DFT results

SevenNet-l3i5 (machine-learned potential) gives Pb3CdTe4 in Pmmm a unit-cell volume (Z = 1) of 270.0 Å³.
HSE06 predicts that TlIn7Ga16N24 in Pm has a unit-cell volume of 606.2 Å³ and a number of atoms in the cell of 48.
PBE predicts that Ag3BrI2 in No. 164 has a volume of the unit cell of 167.1 Å³ and a number of atoms in the cell of 6.
SevenNet-l3i5 (machine-learned potential) predicts that MnSi in No. 221 has a volume of the conventional unit cell of 22.37 Å³ and a number of atoms in the cell of 2.
r²SCAN+D4 predicts that KO8 in I4mm has a volume of the conventional unit cell (18 atoms) of 268.0 Å³ and a volume per atom of 14.89 Å³.
LDA gives In2GaAsP2 in No. 44 a unit cell volume of 285.8 Å³, a number of atoms in the cell of 12 and a volume per atom of 23.82 Å³.
N12 predicts that Zr2AgAl2 in No. 127 has a unit-cell volume of 190.1 Å³ and a number of atoms in the cell of 10.
PET-MAD-S 1.6 (machine-learned potential) predicts that Ag2ZnSnH8 in P3m1 has a unit cell volume of 173.4 Å³ and a number of formula units Z of 1.
r2SCAN gives ordered Ga0.8Al0.2As0.6Sb0.4 in No. 44 a cell volume (20 atoms) of 502.3 Å³.
r2SCAN predicts that SrAuP in P-6m2 has a conventional cell volume of 69.75 Å³ and a number of formula units Z of 1.
SevenNet-l3i5 (machine-learned potential) predicts that Ba2ScNbO6 in P4/mmm has a conventional cell volume (10 atoms) of 145.7 Å³ and a volume per atom of 14.57 Å³.
r2SCAN gives Th2(BO4)(PO4) in No. 14 a unit cell volume of 544.8 Å³ and a number of atoms in the cell of 48.
r2SCAN predicts that scheelite-type SrMoO4 in No. 88 has a unit cell volume (24 atoms) of 351.1 Å³.
PET-OMat-S (machine-learned potential) predicts that Y2Mn3NiSi4 in No. 115 has a volume of the conventional unit cell (Z = 1) of 153.7 Å³ and a volume per atom of 15.37 Å³.
EAM (force field) gives TiCu in No. 62 (remark: doubtful: it relaxed to a cell whose proportions differ from the given one's by over 8%) a unit cell volume of 118.4 Å³ and a number of formula units Z of 4.
r2SCAN gives Ra5Pb2Te4 in No. 166 a unit cell volume (hexagonal axes) of 1512 Å³ and a number of formula units Z of 3.
r²SCAN+rVV10 predicts that orthorhombic TiNiSi in Pnma has a volume of the unit cell of 154.4 Å³ and a number of atoms in the cell of 12.
r2SCAN predicts that Cs4Ag2AsSb in No. 38 has a volume of the unit cell of 638.4 Å³ and a number of formula units Z of 2.
r2SCAN gives VCoSi in P63mc a unit cell volume of 72.84 Å³, a number of formula units Z of 2 and a volume per atom of 12.14 Å³.
PBEsol predicts that HAlTeO5 in No. 15 has a cell volume V of 370.4 Å³ and a number of atoms in the cell of 32.
SOGGA11 gives LaYSe3 in No. 43 a volume of the conventional unit cell of 2677 Å³ and a number of atoms in the cell of 80.
SevenNet-0 (machine-learned potential) gives W3Pt2 in P63/mmc a unit cell volume of 183.2 Å³ and a number of atoms in the cell of 10.
r2SCAN gives SrAu6 in No. 139 a cell volume V of 283.1 Å³ and a number of atoms in the cell of 14.
EAM (force field) predicts that Ni2Cu3Al3 in No. 12 (remark: doubtful: it relaxed to a cell whose proportions differ from the given one's by over 8%) has a cell volume V of 214.4 Å³, a number of formula units Z of 2 and a volume per atom of 13.40 Å³.
r2SCAN gives MgZn3Se4 in I-42m a cell volume of 377.6 Å³, a number of formula units Z of 2 and a volume per atom of 23.60 Å³.
r2SCAN gives Nb6AuIn in F4132 a unit cell volume of 1164 Å³ and a number of formula units Z of 8.
PET-MAD-S 1.6 (machine-learned potential) gives Sn2GeSeTe2 in No. 156 a volume of the conventional unit cell of 356.9 Å³ and a number of formula units Z of 2.
r²SCAN+rVV10 predicts that Na2Sn3S4 in R-3m has a cell volume (hexagonal axes) of 636.7 Å³ and a number of formula units Z of 3.
SevenNet-0 (machine-learned potential) gives Mn2FeAl in P4/mmm a cell volume (Z = 1) of 49.73 Å³.
HSE06 gives Li4P2O7 in No. 2 a cell volume V of 286.3 Å³, a number of formula units Z of 2 and a volume per atom of 11.01 Å³.
MACE-MPA-0 (machine-learned potential) gives MnNi5Cu2 in I4/mmm a unit-cell volume of 183.4 Å³ and a number of atoms in the cell of 16.
PBEsol predicts that GeSi3O8 in No. 5 has a cell volume V of 354.6 Å³ and a number of formula units Z of 2.